Calculated properties

At the DFT (r2SCAN) level, Li2AgIn8 in No. 123 shows a resistivity times mean free path along worst axis of 13.0 ×10⁻¹⁶ Ω m².
At the DFT (r2SCAN) level, SrAu9Al3 in No. 12 shows a resistivity times mean free path along worst axis of 18.4 ×10⁻¹⁶ Ω m².
According to DFT (r2SCAN), Sr3HgIn in Cmcm has a resistivity times mean free path along worst axis of 33.1 ×10⁻¹⁶ Ω m².
According to DFT (r2SCAN), Pd2AuGe4 in No. 166 has a resistivity times mean free path along worst axis of 15.3 ×10⁻¹⁶ Ω m².
According to r2SCAN+rVV10, Ni2PTe2 in No. 194 has a resistivity times mean free path along worst axis of 139 ×10⁻¹⁶ Ω m².
According to DFT (r2SCAN), TiRhGa in No. 194 has a resistivity times mean free path along worst axis of 28.8 ×10⁻¹⁶ Ω m².
According to DFT (r2SCAN), TaVB2 in No. 38 has a resistivity times mean free path along worst axis of 20.7 ×10⁻¹⁶ Ω m².
At the DFT (r2SCAN) level, Ca3Cu4 in No. 63 shows a resistivity times mean free path along worst axis of 27.0 ×10⁻¹⁶ Ω m².